Within PBE, LaSbAs in P4/nmm is found to have an atomic volume of 27.7 Å^3/atom. cubic ZrPtGe in F-43m was studied in GW (G0W0@PBEsol), where its theoretical band-gap energy equals 1.51 eV. Within a test of r2SCAN's magnetic order (no splitting calculated), monoclinic K2Cu3O4 in C2/m is found to have a mean altermagnetic spin-splitting energy calculated with the HSE06 hybrid functional of 0.000 eV. Within LDA, orthorhombic PdNiGeSi in Pmc2_1 (biaxially strained by +1% in the (001) plane) is found to have a D(E) averaged from about 0.2 eV below to about 0.2 eV above EF of 0.303 states/eV per atom. Within r2SCAN, cubic holmium pyrogermanate (remark: 4f moments left out) is found to have a magnetic moment of 0.00 μB/atom. Within rev-vdW-DF2, trigonal CaGa2Se2Br2 in P3m1 is found to have a magnetic moment of 0.00 μB/atom. AlO(OH) in Pmn21 was studied in optB86b-vdW, where its formation energy from the elements equals -2.42 eV/atom. When AlO(OH) (boehmite, Cmcm) is measured, the formation enthalpy is -995.5 kJ/mol (298.15 K). tetragonal Ag2CuTaSe4 in P-42m was studied in HSE06, where its theoretical direct gap Eg^dir equals 2.94 eV.